First-principles data

Compound & Space group & Case & Method & Result & lab value \\
\hline
Pd5Ag4 & I4/mmm & - & DFT (r2SCAN) & DOS near EF (about ±0.2 eV) 0.488 states/eV per atom & - \\
cubic perovskite BaZrO₃ & - & holes & r2SCAN + spin-orbit coupling & thermopower at 600 K for a doping level of 1e+18 cm⁻³ 818 uV/K; thermopower at 600 K for a doping level of 1e+19 cm⁻³ 620 uV/K; thermopower at 600 K for a doping level of 1e+20 cm⁻³ 422 uV/K; thermopower at 600 K for a doping level of 1e+21 cm⁻³ 226 uV/K & - \\
CuAu-I ordered In₀.₅Ga₀.₅As & - & Te–H defect pair (Te_{As}–Hᵢ), chemically ordered alloy & hybrid DFT (HSE06) & pair binding energy (Te_{As}⁺ + Hᵢ⁺ ⇌ (Te_{As}-Hᵢ)²⁺, > 0 is attractive) -0.38 eV & - \\
La2Rh4InSn3 & P-4m2 & - & DFT (r2SCAN) & DOS near EF (about ±0.4 eV) 0.678 states/eV per atom & - \\
Fm-3m MgS(100) on P-3m1 CaMg2As2(0001) & - & - & r2SCAN+rVV10 with HSE06 band edges & valence-band offset (MgS minus CaMg₂As₂) -1.89 eV; conduction-band offset (MgS minus CaMg₂As₂) 0.100 eV & - \\
Co6Pd2C & P4/mmm & double counting: fixed, bands: r2scan, kelvin: 600 & r2SCAN+DMFT at 600 K with a fixed double counting, paramagnetic & energy gap from paramagnetic DMFT 0.0 eV; DMFT long-time local moment along one axis in the paramagnetic state, maximum over sites 1.45 Bohr magnetons; largest equal-time local moment along one axis in DMFT 1.81 Bohr magnetons & - \\
Ti₂VAl & Cmcm, no. 63 & - & DFT (r2SCAN) & density of states at the Fermi energy 0.56 per eV per atom & - \\
Ba₄RhIr₂O₁₀ & Cmc2₁, no. 36 & - & DFT (r2SCAN) & volume per atom 14.9 Å^3/atom & - \\
CaMgAl₃ & I4̄m2, no. 119 & - & DFT (r2SCAN) & L* (CIELAB colour) 82; CIELAB a* 4; b* value -4; C* (CIELAB color) 6 & - \\
KCuVCl5 & C2/c & - & r2SCAN+U & average spin moment ms per V site including the moments it induces 2 Bohr magnetons & - \\
InGaN2 & Pmc21 & Fe on Ga's site, in equilibrium with the phases into which the crystal would decompose & r2SCAN with HSE06 band edges & defect formation energy at the valence band maximum (q = 0) 0.39 eV & - \\
Cs₂NaCrF₆ & Fm3̄m, no. 225 & - & hybrid DFT (HSE06) & cell length a 8.760 angstrom; density 4.493 g/cm³; mean nearest-neighbour distance 2.218 angstrom; shortest nearest-neighbor distance 1.930 angstrom & a = 8.706 Å (cubic elpasolite, high-pressure form) \\